{"formula": "Bi4CdO12Sr3", "sg": "P1", "xc": "HSE06 hybrid DFT", "unit cell volume (20 atoms) [Å³]": 301.2}
{"formula": "Br2FY", "sg": "Immm", "xc": "r²SCAN+D3(BJ)", "unit cell volume (8 atoms) [Å³]": 228.3}
{"formula": "Fe2Mg4NbRh8Zr", "sg": "I4/mmm", "xc": "PET-OMat-S (machine-learned potential)", "unit cell volume [Å³]": 482.9, "number of formula units Z": 2}
{"formula": "Eu2InBi5", "sg": "I4/mmm", "xc": "r2SCAN meta-GGA", "remark": "not the ground state", "unit cell volume [Å³]": 489.5, "number of formula units Z": 2}
{"formula": "CaBi2O4", "sg": "Fdd2", "xc": "MACE-MPA-0 (machine-learned potential)", "unit cell volume [Å³]": 946.8, "number of atoms in the cell": 56}
{"formula": "In2NbV5", "sg": "I4/mmm", "xc": "HSE06 hybrid DFT", "unit cell volume (16 atoms) [Å³]": 250.4, "volume per atom [Å³]": 15.65}
{"formula": "ScNiRu", "sg": "Imma", "xc": "r2SCAN meta-GGA", "unit cell volume [Å³]": 177.6, "number of formula units Z": 4}
{"formula": "Mo2STe3", "sg": "Cm", "xc": "rVV10", "unit cell volume [Å³]": 593.7, "number of formula units Z": 4}
{"formula": "CaCuGe", "sg": "P4/nmm", "xc": "HSEsol", "unit cell volume (Z = 2) [Å³]": 117.9}
{"formula": "Ni3AsO6", "sg": "P1", "xc": "r²SCAN+U", "unit cell volume (10 atoms) [Å³]": 95.30}
{"formula": "In4AlP2Sb3", "sg": "R3m", "xc": "DFT (PBE)", "unit cell volume (hexagonal axes) [Å³]": 931.8, "number of atoms in the cell": 30}
{"formula": "TiNb2Cd", "sg": "P42/mmc", "xc": "DFT (PBEsol)", "unit cell volume [Å³]": 141.2, "number of atoms in the cell": 8, "volume per atom [Å³]": 17.65}